DFT results

compound, space group, system, functional, remark, result
Ruddlesden–Popper Ba3Zr2O7, -, point defect Zr_i, DD-RSH-CAM, -, transition level above valence band (+4/+2) 5.33 eV; transition level below conduction band (+4/+2) 0.60 eV
CaAu2O4, I41/a, N on O's site, HSE06, -, transition level above valence band (0/-1) 2.58 eV; transition level below conduction band (0/-1) 0.77 eV
LiSrPO4, P61, -, r2SCAN, -, hole mass (along c) 14 m_e
MgNpTiO6, P-31c, -, r2SCAN, -, volume 11.4 Å³/atom
"ZrS2(0001) grown on Rb2S(110), fit 3", -, -, r2SCAN+rVV10, -, work of separation 0.409 J/m²; shortest distance across 3.31 Å; interface dipole 1.98 eV
Al2GeO4F2, Pnma, point defect Va_Al, HSE06, -, transition level above valence band (-2/-3) 3.02 eV; transition level below conduction band (-2/-3) 3.45 eV
Sb2S6O21, P-1, "N on O's site, site 2i at 0.38 0.09 0.09", r2SCAN+rVV10 with HSE06 band edges, -, unpaired electrons (charge +1) 0.00; unpaired electrons (charge 0) 1; unpaired electrons (charge -1) 0.00
K2Cm2Ti3O10, I4/mmm, -, r2SCAN, -, electron density of states mass 1.2 m_e; effective density of conduction states at 300 K 3.2e+19 per cm³; distance to the next conduction band of its spin 0.11 eV; hole mass 5.0 m_e; hole density of states mass 6.5 m_e; effective density of valence states at 300 K 4.1e+20 per cm³
NiInZrS3, P-1, -, r2SCAN, -, density 4.80 g/cm³
Au3(AsF6)2F6, P21/c, -, r2SCAN+rVV10, -, nearest neighbours (As–F) 1.70 Å; nearest neighbours (Au–F) 1.88 Å
LaTiAsO2, Cmcm, at 300 K, r2SCAN, "metallic, and in good metals electrons carry most of the heat; the lattice part leaves out scattering by electrons, so may be too high", lattice thermal conductivity (a) 7.6 W/(m K); lattice thermal conductivity (b) 7.1 W/(m K); lattice thermal conductivity (c) 7.0 W/(m K)
NaAlS2, R-3m, -, AM05, doubtful, mean electronic relative permittivity 5.544; long-wavelength refractive index (mean over directions) 2.354
B2 PdAl, -, -, LDA, -, volume 13.8 Å³/atom
"In–Ga–Zn–O glass (16.9 at.% In, 14 at.% Ga, 11.4 at.% Zn and 57.7 at.% O)", -, -, r2SCAN+rVV10, a learned potential made the glass, harmonic heat capacity (500 K) 0.491 J/(g K); harmonic heat capacity (600 K) 0.506 J/(g K)
Ta2S, Pbcm, -, r2SCAN, -, absorption of a small sphere in water (400 to 700 nm) 12 μm²/μm³; absorption of a small sphere in water (700 to 1350 nm) 3.8 μm²/μm³
Sr2HFCl2, P-4m2, -, optPBE-vdW, without LO-TO splitting, highest zone-center phonon 886 cm-1
Pb2NbTaO6, P4/mmm, -, PBEsol, -, density of states within about 0.2 eV of the Fermi level 0.417 states/eV per atom
CeBr3Cl, C2/m, -, HSE06, -, calculated least direct gap 1.92 eV; calculated band gap with spin-orbit coupling 1.77 eV; calculated least direct gap with spin-orbit coupling 1.80 eV
SrIr4Sn6, I-42m, -, r2SCAN, -, colour CIELAB (L*) 75; colour CIELAB (a*) -6; colour CIELAB (b*) 0.00; colour CIELAB (C*) 6
Y3GeN, Cmcm, -, r2SCAN, -, quadrupole coupling size (N) 0.335 MHz; highest NQR line (N) 0.327 MHz
YScAg2, P4/mmm, -, PET-MAD-S 1.6 (machine-learned potential), -, elastic constant C44 35.12 GPa; Poisson's ratio (Hill average) 0.316; longitudinal speed of sound in a polycrystal 4.056 km/s; transverse speed of sound in a polycrystal 2.106 km/s; elastic Debye temperature 250.5 K
GaN with an a-CaMgO2 overlayer, -, -, r2SCAN with hybrid band edges, a learned potential made the glass; this method failed a lab check: barrier for electrons, electron barrier 0.585 eV
SrHf2F11, Ibam, -, r2SCAN, -, mean Bader charge (Sr) 1.77 e; mean Bader charge (Hf) 2.94 e; mean Bader charge (F) -0.70 e
Bi2S3, R-3m, hole-type charge carriers, HSE06+SOC, -, Seebeck coefficient at 300 K (doping 1e+18 per cm³) 454 μV/K; Seebeck coefficient at 300 K (doping 1e+19 per cm³) 271 μV/K; Seebeck coefficient at 300 K (doping 1e+20 per cm³) 170 μV/K; Seebeck coefficient at 300 K (doping 1e+21 per cm³) 70 μV/K